DFT results

Within r²SCAN, Pd3PtCu6 in P21/m is found to have a mean Bader basin volume (Pd) of 15.5 Å³, a mean Bader basin volume (Pt) of 17.4 Å³ and a mean Bader basin volume (Cu) of 10.9 Å³.
MgPd₂Ga in P4/mmm was studied in HISS (remark: doubtful: it relaxed to a cell whose proportions differ from the given one's by over 8%), where its lowest optical phonon at the zone centre (negative if imaginary) equals 76.33 cm⁻¹.
TlSb(AsO₄)₂ in P3̄ was studied in r²SCAN, where its nearest neighbours (As–O) equals 1.63 Å, its nearest neighbours (Sb–O) equals 1.97 Å and its nearest neighbours (Tl–O) equals 3.03 Å.
A random alloy of Ga0.622Al0.378Sb in F-43m was studied in r2SCAN+rVV10, where its mixing energy equals 3.4 meV/atom, its interaction parameter equals 0.029 eV per shared site, its density equals 5.07 g/cm³ and its volume above Vegard's law equals 0.1 %.
Within r2SCAN+rVV10, Ag₂SnTe₂ in Pm is found to have a shear modulus of 9.3 GPa, a Young's modulus of 25.4 GPa, a Poisson ratio of 0.37, a density of 7.05 g/cm³, a hydrostatic bulk modulus of 29.8 GPa and a universal anisotropy index of 2.1.
Within r2SCAN+rVV10, InSe(0001) (P6₃/mmc) deposited on ScAlN₂(010) [wurtzite (10-10)] is found to have a work of separation of 0.63 J/m², a shortest distance across of 3.04 Å and an interface dipole of 0.63 eV.
Ti₈Ge₂C₃N₃ in P3̄m1 was studied in r²SCAN, where its states at the Fermi level per eV per atom of its element (Ti 3d) equals 0.52, its states at the Fermi level per eV per atom of its element (Ge 4s) equals 0.019, its states at the Fermi level per eV per atom of its element (Ge 4p) equals 0.16, its states at the Fermi level per eV per atom of its element (C 2p) equals 0.046 and its states at the Fermi level per eV per atom of its element (N 2p) equals 0.082.
IrO₂(110) deposited on Co₂Al₉(001) was studied in r2SCAN+rVV10, where its work of separation equals 4.04 J/m², its shortest distance across equals 1.86 Å and its contact potential equals 1.60 eV.
La₃Te₃S(022̄1) in R3c was studied in r2SCAN+rVV10, where its surface energy equals 0.64 J/m².
BiMgO₃ in R3 was studied in r2SCAN + spin-orbit coupling (remark: The undoped crystal's own electrons and holes change the coefficient by 10 μV/K or more up to 10¹⁸ per cm³ at 900 K, and the second set's often at heavier doping and lower temperature too. Those values hang on the gap, and on giving electrons and holes the same relaxation time. r2SCAN usually makes a gap too narrow. HSE06 gives these bands a gap of 1.97 eV), where its undoped Seebeck coefficient (900 K) equals -267 μV/K.
HfNbPd in P4/nmm was studied in r²SCAN, where its bulk modulus equals 154 GPa.
BaSrSn₂Bi in Imm2 was studied in r2SCAN+rVV10, where its reflectance (450 nm) equals 39 %, its reflectance (550 nm) equals 42 %, its reflectance (633 nm) equals 41 % and its reflectance (650 nm) equals 41 %.
Free carriers (electrons) in copper zinc tin sulphide in P4̄2m was studied in r2SCAN + spin-orbit coupling (remark: The undoped crystal's own electrons and holes change the coefficient by 10 μV/K or more up to 10¹⁸ per cm³ at 300 K, up to 10¹⁹ at 600 K and up to 10²⁰ at 900 K, and the second set's often at heavier doping and lower temperature too. Those values hang on the gap, and on giving electrons and holes the same relaxation time. r2SCAN usually makes a gap too narrow. HSE06 gives these bands a gap of 0.98 eV), where its Seebeck coefficient at 600 K (doping 1e+18 per cm³) equals -101 μV/K, its Seebeck coefficient at 600 K (doping 1e+19 per cm³) equals -176 μV/K and its Seebeck coefficient at 600 K (doping 1e+20 per cm³) equals -106 μV/K.
MgSiPAs in Cc was studied in r²SCAN, where its mean distance from As to its 4 nearest neighbours equals 2.485 Å.
La₃Pd₇Si₄ in C2/m was studied in r²SCAN, where its permittivity at 633 nm (ε1) equals 3.8 and its permittivity at 633 nm (ε2) equals 17.
Within the bands' velocities (r2SCAN, with PBEsol's spin-orbit correction), TaTc in Pm3̄m (spin-orbit: if heavy) is found to have a plasma energy in r2SCAN, with any correction for spin-orbit coupling of 5.24 eV.
HfPdCuSi₂ in I4̄m2 was studied in GGA-PBEsol, where its volume equals 14.6 Å³ per atom.
Within r²SCAN, InScO₃ in R32 is found to have a hole mass (harmonic mean over directions) of 1.435 m_e.
Within r2SCAN and r2SCAN+rVV10, ordered CdTe₀.₂₅Se₀.₇₅ in P4̄3m (remark: signs depend on the cell's orientation) is found to have an electrons' part of the Pockels coefficient (r41) of 3.53 pm/V.
In₂AlVO₆ in R3 (300 K) was studied in r2SCAN+U, where its frequency below which heat is carried (50%) equals 69 cm-1 and its frequency below which heat is carried (90%) equals 136 cm-1.
AgNiFeF₆ in P3̄1c was studied in HSE, where its electronic permittivity equals 2.49, its refractive index equals 1.58, its birefringence equals 0.056, its reflectance below the gap equals 0.050 and its electronic polarisability equals 9.72 Å³ per formula unit.
Within r2SCAN+rVV10, AuI₇ in P1̄ is found to have a nearest neighbours (Au–I) of 2.64 Å and a nearest neighbours (I–I) of 2.78 Å.
Within r²SCAN, Si substituting for In (SiIn) (site 2 of 2) in AuAg₁₅In₄ in P4/mmm (sublattice concentration 1/8) is found to have a lattice constant a of 4.190 Å, a lattice constant c of 20.48 Å and a change in volume per atom of -0.895 %.
Within r2SCAN with HSE06 band edges, a N-on-Ge antisite (NGe) in magnesium germanium nitride in I4̄2d (chemical potentials set by the host's decomposition products) is found to have a formation energy with Fermi level in mid gap of 8.24 eV.